orthorhombic VCrB2 (Amm2), +1.5% biaxial strain in the (001) plane; DFT-r2SCAN; d_max from Cr to its first coordination shell 2.280 Å; strain component in the direction normal to (001) -0.653 %